DFT results

crystal & symmetry & system & theory & remark & result \\
\hline
orthorhombic Rb$_{2}$S$_{5}$(001)/tetragonal SnO$_{2}$(110) heterojunction & - & - & r²SCAN+rVV10 with HSE06 band edges & - & valence offset (film less substrate) 1.19 eV; conduction offset (film less substrate) 1.10 eV \\
Ba$_{2}$SiSe$_{4}$ & P2$_{1}$/m, monoclinic & holes & HSE06 with spin–orbit coupling & - & Seebeck coefficient at 600 K (doping 1e+18 per cm³) 629 μV/K; Seebeck coefficient at 600 K (doping 1e+19 per cm³) 431 μV/K; Seebeck coefficient at 600 K (doping 1e+20 per cm³) 240 μV/K; Seebeck coefficient at 600 K (doping 1e+21 per cm³) 80 μV/K \\
C$_{26}$H$_{34}$N$_{4}$O$_{6}$S$_{2}$ & P$\bar{1}$, triclinic & - & r²SCAN+rVV10 & - & hole mass (at 18° from the normal to the ac plane) 2.9 m_e; hole mass (at 2° from c) 12 m_e \\
Rb$_{2}$In$_{2}$B$_{2}$P$_{4}$O$_{18}$H$_{2}$ & P$\bar{1}$, triclinic & - & hybrid DFT (HSE06) & - & electronic permittivity 2.54; refractive index 1.59; birefringence 0.015; reflectance below the gap 0.052; electronic polarisability 30.2 Å³ per formula unit \\
Ti-Mn-Ru compound Ti$_{4}$Mn$_{3}$Ru & Pmmm, orthorhombic & - & DFT (r2SCAN) & - & states at the Fermi level 0.65 per eV per atom \\
La-Pd-Ir-In compound La$_{2}$PdIrIn$_{4}$ & Amm2, orthorhombic & - & SOGGA & - & formation energy -0.63 eV/atom \\
sodium silver lead chloride NaAgPb$_{2}$Cl$_{6}$ & R3, rhombohedral & - & r²SCAN+rVV10 & - & nearest neighbours (Ag–Cl) 2.66 Å; nearest neighbours (Na–Cl) 2.71 Å; nearest neighbours (Pb–Cl) 2.86 Å \\
CuAu-ordered GaAlAs2 & P-4m2 & interstitial Al, in the growth that favours it most & r²SCAN with HSE06 band edges & further charges may be stable & formation energy with Fermi level at valence band top (charge +3) 1.01 eV; formation energy with Fermi level at valence band top (charge +2) 1.56 eV \\
ZnC2S2O6F6 & R-3 & electrons & r²SCAN with spin–orbit coupling & - & Seebeck coefficient at 600 K (doping 1e+18 per cm³) -645 μV/K; Seebeck coefficient at 600 K (doping 1e+19 per cm³) -446 μV/K; Seebeck coefficient at 600 K (doping 1e+20 per cm³) -250 μV/K; Seebeck coefficient at 600 K (doping 1e+21 per cm³) -79 μV/K \\
As2 Pd2 Sm1 & I4/mmm, tetragonal & - & DFT (r2SCAN) & - & nearest neighbours (As–As) 2.47 Å; nearest neighbours (Pd–As) 2.53 Å; nearest neighbours (Sm–As) 3.24 Å \\
a-InGaZnO (atomic ratio In:Ga:Zn:O = 14.3:14.3:14.3:57.1) & - & Ag$_\text{In}$ defect, Δμ_Ag = 0 (fcc), Δμ_In = 0 (tetragonal), E$_{F}$ − E$_{VBM}$ = 0, site average & DFT (r2SCAN) & the same calculation in HSE06 failed its lab check; a learned potential made the glass & formation energy (charge +1) 4.76 eV; formation energy (charge 0) 4.73 eV; formation energy (charge -1) 5.59 eV; formation energy (charge -2) 6.94 eV \\
C$_{5}$H$_{11}$N$_{3}$S & P2$_{1}$/c, monoclinic & - & r²SCAN+rVV10 & - & energy above hull 135 meV/atom; cohesive energy 4.23 eV/atom; density 1.40 g/cm³ \\
C11H13N2O5PZn & P21 & - & r²SCAN+rVV10 & - & electrons per atom (filled shells, C 2p) 2.7; band centre from the valence band top (filled shells, C 2p) -5.22 eV; electrons per atom (filled shells, P 3p) 1.4; band centre from the valence band top (filled shells, P 3p) -7.03 eV; electrons per atom (filled shells, O 2p) 5.0; band centre from the valence band top (filled shells, O 2p) -4.46 eV \\
barium gallium germanide Ba$_{2}$Ga$_{5}$Ge$_{3}$ & Ibam, orthorhombic & - & DFT (r2SCAN) & - & unscreened plasma energy of free electrons 4.51 eV; least unscreened plasma energy over polarisations 1.85 eV; lowest plasmon 12.21 eV; sunlight absorbed by an opaque piece 39 %; daylight through a 10 nm film 18 %; width of hyperbolic range 0.45 eV \\
calcium cobalt silicide CaCo$_{3}$Si$_{2}$ & P6/mmm, hexagonal & - & DFT (r2SCAN) & - & mean Bader basin volume (Ca) 12.2 Å³; mean Bader basin volume (Co) 14.3 Å³; mean Bader basin volume (Si) 13.1 Å³ \\
Li3Er3SnS8 & R-3m & - & DFT (r2SCAN) & 4f levels left out & energy above hull 15 meV/atom; density 4.73 g/cm³; formation energy with spin-orbit coupling -1.786 eV/atom \\